Simulation summary

We ran r2SCAN meta-GGA on Ba2CoO4 (Pnma) and found that its unit cell volume is 470.1 Å³ and its number of formula units Z is 4.
We ran rigid-ion Morse (force field) on CaMgSn2O6 (Pmn21) and found that its unit cell volume (Z = 2) is 234.4 Å³.
We ran DFT-LDA on HfPtNi2 (P4/mmm) and found that its unit cell volume is 53.02 Å³ and its number of atoms in the cell is 4.
When TaMnCo2As2 (P2_1/m) is calculated with GGA-PBE, the unit cell volume (Z = 2) is 161.8 Å³.
We ran rev-vdW-DF2 on CTe2 (Cmce) and found that its unit cell volume is 387.2 Å³ and its number of formula units Z is 4.
We ran r2SCAN meta-GGA on LiPd (Cmmm) and found that its unit cell volume (Z = 2) is 55.16 Å³ and its volume per atom is 13.79 Å³.
We ran r2SCAN meta-GGA on thortveitite-type Ca2As2O7 and found that its unit cell volume (22 atoms) is 316.8 Å³.
We ran MACE-MPA-0 (machine-learned potential) on rammelsbergite (NiAs2) and found that its unit cell volume is 99.78 Å³, its number of atoms in the cell is 6 and its volume per atom is 16.63 Å³.
When BaSrY2Se6 (Cm) is calculated with r2SCAN meta-GGA, the unit cell volume is 655.2 Å³ and the number of formula units Z is 2.
When Lu2O2Se (P-3m1) is calculated with r2SCAN meta-GGA, the unit cell volume (5 atoms) is 81.00 Å³.
When Ga4TeSeS2 (Fmm2) is calculated with MACE-MPA-0 (machine-learned potential), the unit cell volume is 809.1 Å³ and the number of formula units Z is 4.
When ScCu4Ga (F-43m) is calculated with DFT-LDA, the unit cell volume is 309.4 Å³, the number of formula units Z is 4 and the volume per atom is 12.89 Å³.